We ran r²SCAN on orthorhombic MgGaRhO<sub>4</sub> in Imma (at 300 K) and found that its phonon frequency at 50% of cumulative κ<sub>lat</sub> (grain size 100 nm) is 129 cm⁻¹ and its phonon frequency at 90% of cumulative κ<sub>lat</sub> (grain size 100 nm) is 275 cm⁻¹. When Sr2SmCu2TaO8 in P4/mmm is calculated with r²SCAN (remark: 4f levels left out), the computed direct gap E<sub>g</sub>^dir is 0.99 eV and the computed band gap with SOC is 0.57 eV.